Calculations on Sr2Ir2AlSi [P4mm] with HSE12 yield a lowest optical phonon at the zone centre (negative if imaginary) of 105.9 cm⁻¹. Calculations on WAlO4 [C2/m, No. 12] (applied [100]–[010] shear of +3%) with PET-MAD-S 1.6+D3(BJ) (machine-learned potential) yield a lowest optical phonon at the zone centre (negative if imaginary) of 158.8 cm⁻¹. Calculations on CsBaCO3F [P-6m2, No. 187] with SevenNet-l3i5 (machine-learned potential) yield a lowest optical phonon at the zone centre (negative if imaginary) of 56.62 cm⁻¹. Calculations on K2ZnZrS4 [P2/m, No. 10] with vdW-DF3-opt1 yield a lowest optical phonon at the zone centre (negative if imaginary) of -34.20 cm⁻¹. Calculations on NbPd4 [I4/m] (-1.5% biaxial strain in the (001) plane) with DFT-HSE06 yield a lowest optical phonon at the zone centre (negative if imaginary) of 126.2 cm⁻¹. Calculations on CrCoPd2 [P4/mmm, No. 123] with DFT-HSE06 (remark: doubtful: it relaxed to a cell whose proportions differ from the given one's by over 8%) yield a lowest optical phonon at the zone centre (negative if imaginary) of 105.6 cm⁻¹. With DFT-PBEsol, we obtain for SrNiF6 [R-3m, No. 166] a lowest optical phonon at the zone centre (negative if imaginary) of -41.88 cm⁻¹, a mean electronic relative permittivity of 3.347, a long-wavelength refractive index (mean over directions) of 1.830 and a birefringence (extraordinary less ordinary index) of 0.128. With DFT-PBEsol, we obtain for NaBaP [P4/nmm] a lowest optical phonon at the zone centre (negative if imaginary) of 65.87 cm⁻¹, a mean lattice thermal conductivity at 300 K of 2.103 W/(m K), a lattice thermal conductivity across the c axis at 300 K of 2.280 W/(m K), a lattice thermal conductivity along the c axis at 300 K of 1.749 W/(m K) and a mean lattice thermal conductivity at 300 K with a single isotope of each element of 2.107 W/(m K).